germanium(IV) nitride (Ge3N4) in No. 159 by r2SCAN meta-GGA (remark: signs depend on the cell's orientation) => piezoelectric strain tensor component d11 -0.3 pC/N, piezoelectric strain tensor component d15 -0.5 pC/N, piezoelectric strain tensor component d31 -0.1 pC/N, piezoelectric strain tensor component d33 0.5 pC/N
Ba12In3O4 in No. 204 by r2SCAN+rVV10 => interband contribution to ε_2 at 3 eV 5.2, interband contribution to ε_2 at 5 eV 2.9
Li5NiCl8 in No. 65 by r2SCAN+U => Ni atomic magnetic moment μ(Ni) 1.17 Bohr magnetons
Fm-3m Co2FeSi(110) on P-4m2 HgCdTe2(100) [zincblende (110)] by r2SCAN+rVV10 => d_min (film–substrate) 2.52 Å, interface dipole Δ 0.51 eV
Sr2Au4ZnIn3 in No. 115 by r2SCAN meta-GGA => per-atom electron population of the occupied Au(5d) states 9.7, E_F-referenced center of mass of the occupied Au 5d partial DOS -4.81 eV, per-atom electron population of the occupied Zn(3d) states 10, E_F-referenced center of mass of the occupied Zn 3d partial DOS -7.42 eV, per-atom electron population of the occupied In(5s) states 1.5, E_F-referenced center of mass of the occupied In 5s partial DOS -5.64 eV
GaAl3P3Sb in Cm, -3% uniaxial strain along [010] by PET-OMat-S (machine-learned potential) (remark: without LO-TO splitting) => highest Γ-point phonon frequency 414 cm-1
amorphous BCaSiAlOx (B:Ca:Si:Al = 53:20:18:9) by r2SCAN+rVV10 (remark: a learned potential made the glass) => specific heat capacity in the harmonic approximation at 100 K 0.311 J/(g K), specific heat capacity in the harmonic approximation at 150 K 0.468 J/(g K), specific heat capacity in the harmonic approximation at 200 K 0.600 J/(g K), specific heat capacity in the harmonic approximation at 250 K 0.711 J/(g K), specific heat capacity in the harmonic approximation at 300 K 0.804 J/(g K), specific heat capacity in the harmonic approximation at 400 K 0.950 J/(g K)
MnO2 in Fd-3m, at 300 K by r2SCAN+U => frequency at 50% cumulative lattice thermal conductivity 100 cm-1, frequency at 90% cumulative lattice thermal conductivity 249 cm-1
W2Ge3 in C2/m by r2SCAN meta-GGA => electronic DOS in a window of about ±0.2 eV centered on the Fermi energy 0.384 states/eV per atom
TaCrGaC in No. 186 by r2SCAN meta-GGA => magnitude of e²qQ/h at the Cr site 2.75 MHz, highest ν_NQR(Cr) 1.38 MHz, principal EFG component V_zz at the Ga site -13.3 ×10²¹ V/m², asymmetry parameter of the electric field gradient at Ga 0.00, magnitude of e²qQ/h at the Ga site 55.1 MHz, highest ν_NQR(Ga) 27.5 MHz
NbCoSe2 in No. 115, +2.4% biaxial strain in the (001) plane by vdW-DF-cx => net magnetization 0.1 Bohr magnetons per atom
FeTi3S6 in P-31c by r2SCAN meta-GGA (remark: In frozen waves, with the same functional and other k-points, the mode nearest to the one at 73 cm⁻¹ lies at 84, so that frequency is doubtful; In frozen waves, with the same functional and other k-points, the mode nearest to the one at 102 cm⁻¹ lies at 116, so that frequency is doubtful) => pressure coefficient of the highest-frequency mode 2.5 cm-1/GPa, Grüneisen parameter γ_i of the highest-wavenumber mode 0.48, lowest mode Grüneisen parameter γ_i, excluding modes below 50 cm-1 -0.8, B_0 71 GPa
BaSrZnF6 in P-31c by r2SCAN meta-GGA => per-atom electron population of the occupied Ba(5p) states 5.9, Ba 5p-band center vs. VBM (occupied states) -9.25 eV, per-atom electron population of the occupied Zn(3d) states 10, Zn 3d-band center vs. VBM (occupied states) -2.50 eV, per-atom electron population of the occupied F(2p) states 5.8, F 2p-band center vs. VBM (occupied states) -1.81 eV
CaPbBi2O6 in No. 146 by r2SCAN meta-GGA => CBM effective mass 7.50 m_0
lutetium titanate (Lu2Ti2O7) in No. 12 by r2SCAN meta-GGA => electron effective mass m_n* (density of states) 10 m_0, effective density of states at the conduction band edge at 300 K 8.1e+20 per cm³, energy separation to the next conduction band 0.00 eV, hole effective mass 1.8 m_0, hole DOS mass m_dh 2.1 m_0, effective density of states in the valence band at 300 K 7.6e+19 per cm³
bilayer with GaSe on top of Mo0.25W0.75S2 by HSE06 with r2SCAN's spin-orbit shift => calculated band gap E_g of Mo0.25W0.75S2 2.048 eV, calculated band gap E_g of GaSe 2.983 eV
monoclinic silver orthovanadate by r2SCAN+rVV10, without spin-orbit coupling, averaged at 300 K, over all directions => average effective mass of holes 1.36 m_0
IrSn on GaN(0001) by r2SCAN meta-GGA => interfacial energy γ 1.43 J m-2
LiPbSeI in No. 160 by r2SCAN+rVV10 => in-plane (ab) electron effective mass 0.41 m_0, effective electron mass in the c direction 0.26 m_0
La2Ag2O2SeS in P4mm, holes by r2SCAN + SOC => absolute Seebeck coefficient S(T = 900 K) at doping level N = 1e+18 cm⁻³ 688 uV/K, absolute Seebeck coefficient S(T = 900 K) at doping level N = 1e+19 cm⁻³ 491 uV/K, absolute Seebeck coefficient S(T = 900 K) at doping level N = 1e+20 cm⁻³ 298 uV/K, absolute Seebeck coefficient S(T = 900 K) at doping level N = 1e+21 cm⁻³ 131 uV/K
SnGe4 in No. 74 by GFN1-xTB (tight binding) => G_Hill 27.10 GPa, aggregate Young's modulus Y (VRH) 71.81 GPa, polycrystalline Poisson's ratio ν (Hill average) 0.325, calculated Vickers hardness (empirical relation) 4.092 GPa, longitudinal sound velocity v_l (polycrystalline) 4.449 km/s, shear sound speed (polycrystalline) 2.266 km/s
Cd2TeSO8 in P-4m2 by DD-PBE0 => calculated band gap 6.7 eV
KInI2 in No. 160 by HSE06 hybrid DFT => calculated band gap 3.0 eV
BaB2Se6 (001) [Cmce]/MgGeP2 (110) [I-42d] heterojunction by r2SCAN+rVV10 with HSE06 band edges => ΔE_v (BaB2Se6 relative to MgGeP2) 0.103 eV, ΔE_c (BaB2Se6 relative to MgGeP2) 0.608 eV
Ba8GaSn2 in No. 12 by r2SCAN meta-GGA => second-order elastic constant C44 13.1 GPa, second-order elastic constant C55 6.8 GPa, second-order elastic constant C66 13.9 GPa, second-order elastic constant C15 -2.4 GPa, second-order elastic constant C25 -0.9 GPa, second-order elastic constant C35 -0.7 GPa
MnCo2Ga4 in Cmmm by r2SCAN meta-GGA => formation energy from the elements -0.2 eV atom⁻¹
Y4ZrAs5 in No. 87 by r2SCAN meta-GGA => CIE L* 68, color coordinate a* -1, CIELAB yellow-blue coordinate b* 0.00, C*_ab 1
SrAl2TeO6 in No. 15 by r2SCAN meta-GGA => ΔE(VB1–VB2) 0.08 eV
Ta3CoGa2C in No. 227 by r2SCAN meta-GGA => formation energy from the elements -0.5 eV atom⁻¹
Ag2GeS3 in Cmc21, interstitial Ag by r2SCAN with HSE06 band edges => trap level E_t − E_v (+/−) 1.46 eV, trap depth E_c − E_t (+/−) 0.17 eV
PuH2CP2O6 in No. 12 by r2SCAN meta-GGA => distance to the convex hull 67 meV per atom, cohesive energy (E_coh) 5.34 eV atom⁻¹, density 4.92 g/cc, E_form (SOC) -2.069 eV atom⁻¹
Ta4Sb in No. 87 by r2SCAN meta-GGA => Ta 5d partial density of states at the Fermi level per eV per Ta atom 0.72, Sb 5s partial density of states at the Fermi level per eV per Sb atom 0.030, Sb 5p partial density of states at the Fermi level per eV per Sb atom 0.058